First-principles data

DFT-r2SCAN run on TiV2C3 in P2_1/m finished: unit cell volume = 111.2 Å³, number of formula units Z = 2
DFT-r2SCAN run on Al2Ti2TaNbO12 in Pma2 finished: cell volume V = 372.2 Å³, number of atoms in the cell = 36
HISS run on RbGdSe2 in R-3m finished: volume of the conventional unit cell (hexagonal axes) = 375.3 Å³, number of atoms in the cell = 12, volume per atom = 31.28 Å³
BEEF-vdW run on K4Si23 in Pm-3n finished: unit cell volume (54 atoms) = 1105 Å³
DFT-r2SCAN run on platinum manganese in P4/mmm finished: cell volume = 30.10 Å³, number of formula units Z = 1, volume per atom = 15.05 Å³
PET-OMAD-S (machine-learned potential) run on chalcopyrite silver aluminium diselenide in I-42d finished: unit cell volume (16 atoms) = 385.2 Å³, volume per atom = 24.07 Å³
r2SCAN+rVV10 run on CoSiTe4 in P-3m1 finished: unit cell volume (Z = 1) = 149.1 Å³, volume per atom = 24.85 Å³
DFT-PBEsol run on MnSb in P63/mmc finished: unit-cell volume (Z = 2) = 75.17 Å³
DFT-HSE06 run on ScZr2N3 in P-3m1 finished: cell volume V = 70.03 Å³, number of atoms in the cell = 6, volume per atom = 11.67 Å³
SCAN run on PbNbO3 in Pm-3m finished: volume of the conventional unit cell = 67.59 Å³, number of atoms in the cell = 5
PET-OMat-S (machine-learned potential) run on half-Heusler CuMgBi in F-43m finished: unit-cell volume = 265.8 Å³, number of formula units Z = 4
DFT-r2SCAN run on lithium azide in C2/m finished: unit cell volume (Z = 2) = 85.52 Å³, volume per atom = 10.69 Å³